First-principles data

We ran PBEsol on VSe (vanadium selenide) (P63/mmc) (remark: not the ground state) and found that its magnetic moment is 2.03 μB/formula unit.
When CsCuAuVTe4 (Pna21) is calculated with r2SCAN+rVV10, the total spin moment is 0.00 μB/formula unit.
We ran r2SCAN on LaRhN (lanthanum rhodium nitride) (P42/mmc) and found that its magnetic moment is 0.00 μB/formula unit.
We ran r2SCANh on Ge2ON2 (C2/m) and found that its magnetic moment per formula unit is 0.00 μB.
We ran r2SCAN on the Dy-Ni-Sn compound Dy2NiSn6 (Cmmm) (remark: 4f moments left out) and found that its total spin moment is 0.00 μB per formula unit.
When the Sr-Ag-Cd compound SrAg4Cd (P-6m2) is calculated with r2SCAN, the magnetic moment is 0.00 μB/formula unit.
When KCaF3 (Pm-3m) is calculated with r2SCAN, the net magnetic moment per f.u. is 0.00 μ_B.
We ran r2SCANh on HfW2O8 (hafnium tungsten oxide) (P-3m1) and found that its total spin moment is 0.00 μB per formula unit.